Computed values

Crystal; Symmetry; Functional; Remark; Result
CaAlSiH; P3m1; HSE06 with spin–orbit coupling; -; "S (undoped, τ ∝ 1/DOS, 600 K) 394 uV/K; S (undoped, τ ∝ 1/DOS, 900 K) 204 uV/K"
BaCu2O2; I41/amd; r²SCAN with spin–orbit coupling; -; S (undoped, τ ∝ 1/DOS, 900 K) -874 uV/K
InTeSe3; P21/m; HSE06 with spin–orbit coupling; -; "S (undoped, τ ∝ 1/DOS, 300 K) -5 uV/K; S (undoped, τ ∝ 1/DOS, 600 K) -11 uV/K; S (undoped, τ ∝ 1/DOS, 900 K) -17 uV/K"
hexagonal Rb3Sb; P63/mmc; HSE06 with spin–orbit coupling; -; "S (undoped, τ ∝ 1/DOS, 600 K) -393 uV/K; S (undoped, τ ∝ 1/DOS, 900 K) -240 uV/K"
NdSeF; P4/nmm; HSE; -; S (undoped, τ ∝ 1/DOS, 900 K) -853 uV/K
ordered Ba0.5Ca0.5As; P-6m2; HSE06 with spin–orbit coupling; -; "S (undoped, τ ∝ 1/DOS, 300 K) -605 uV/K; S (undoped, τ ∝ 1/DOS, 600 K) -353 uV/K; S (undoped, τ ∝ 1/DOS, 900 K) -270 uV/K"
ordered ZnSnSb0.5As1.5; C2; r²SCAN with spin–orbit coupling; The undoped crystal's own electrons and holes change the coefficient by 10 μV/K or more up to 10¹⁸ per cm³ at 300 K, up to 10¹⁹ at 600 K and up to 10¹⁹ at 900 K, and the second set's often at heavier doping and lower temperature too. Those values, of which some even have their sign reversed, hang on the gap, and on giving electrons and holes the same relaxation time. r2SCAN usually makes a gap too narrow. HSE06 gives these bands a gap of 0.46 eV; "S (undoped, τ ∝ 1/DOS, 300 K) -147 uV/K; S (undoped, τ ∝ 1/DOS, 600 K) -73 uV/K; S (undoped, τ ∝ 1/DOS, 900 K) -54 uV/K"
PtSnSe4; C2/m; HSE06 with spin–orbit coupling; -; "S (undoped, τ ∝ 1/DOS, 600 K) 690 uV/K; S (undoped, τ ∝ 1/DOS, 900 K) 498 uV/K"
Ba2Cu2ZrS5; C2/m; r²SCAN with spin–orbit coupling; The undoped crystal's own electrons and holes change the coefficient by 10 μV/K or more up to 10¹⁹ per cm³ at 600 K and up to 10²⁰ at 900 K, and the second set's often at heavier doping and lower temperature too. Those values, of which some even have their sign reversed, hang on the gap, and on giving electrons and holes the same relaxation time. r2SCAN usually makes a gap too narrow. HSE06 gives these bands a gap of 0.95 eV; "S (undoped, τ ∝ 1/DOS, 300 K) -100 uV/K; S (undoped, τ ∝ 1/DOS, 600 K) -90 uV/K; S (undoped, τ ∝ 1/DOS, 900 K) -107 uV/K"
LuAl3C3; P63/mmc; r²SCAN with spin–orbit coupling; The undoped crystal's own electrons and holes change the coefficient by 10 μV/K or more up to 10¹⁹ per cm³ at 600 K and up to 10²⁰ at 900 K, and the second set's often at heavier doping and lower temperature too. Those values, of which some even have their sign reversed, hang on the gap, and on giving electrons and holes the same relaxation time. r2SCAN usually makes a gap too narrow. HSE06 gives these bands a gap of 0.70 eV; "S (undoped, τ ∝ 1/DOS, 300 K) 143 uV/K; S (undoped, τ ∝ 1/DOS, 600 K) 54 uV/K"
2H-CuInO2; P63/mmc; HSE06 with spin–orbit coupling; -; S (undoped, τ ∝ 1/DOS, 900 K) -912 uV/K
ordered HgGe0.5Si0.5P2; I-4; HSE06 with spin–orbit coupling; -; S (undoped, τ ∝ 1/DOS, 900 K) -746 uV/K
Y3WB7; Cmcm; r²SCAN with spin–orbit coupling; The undoped crystal's own electrons and holes change the coefficient by 10 μV/K or more up to 10²¹ per cm³ at 300 K, up to 10²¹ at 600 K and up to 10²¹ at 900 K, and the second set's often at heavier doping and lower temperature too. Those values, of which some even have their sign reversed, hang on the overlap, and on giving electrons and holes the same relaxation time. r2SCAN can close a real gap. HSE06 gives these bands no gap; "S (undoped, τ ∝ 1/DOS, 300 K) 9 uV/K; S (undoped, τ ∝ 1/DOS, 600 K) 5 uV/K; S (undoped, τ ∝ 1/DOS, 900 K) -2 uV/K"
ordered Mg0.4Cd0.6Se; I-4m2; r²SCAN with spin–orbit coupling; -; S (undoped, τ ∝ 1/DOS, 900 K) -962 uV/K
ZrNiGe; Pnma; r²SCAN with spin–orbit coupling; The undoped crystal's own electrons and holes change the coefficient by 10 μV/K or more up to 10²¹ per cm³ at 300 K, up to 10²¹ at 600 K and up to 10²¹ at 900 K, and the second set's often at heavier doping and lower temperature too. Those values, of which some even have their sign reversed, hang on the overlap, and on giving electrons and holes the same relaxation time. HSE06 gives these bands no gap; "S (undoped, τ ∝ 1/DOS, 300 K) 21 uV/K; S (undoped, τ ∝ 1/DOS, 600 K) -1 uV/K; S (undoped, τ ∝ 1/DOS, 900 K) -15 uV/K"
IrBiP; P21/c; r²SCAN with spin–orbit coupling; The undoped crystal's own electrons and holes change the coefficient by 10 μV/K or more up to 10¹⁸ per cm³ at 300 K, up to 10¹⁹ at 600 K and up to 10²⁰ at 900 K, and the second set's often at heavier doping and lower temperature too. Those values, of which some even have their sign reversed, hang on the gap, and on giving electrons and holes the same relaxation time. r2SCAN usually makes a gap too narrow. HSE06 gives these bands a gap of 0.44 eV; "S (undoped, τ ∝ 1/DOS, 300 K) -76 uV/K; S (undoped, τ ∝ 1/DOS, 600 K) -99 uV/K; S (undoped, τ ∝ 1/DOS, 900 K) -91 uV/K"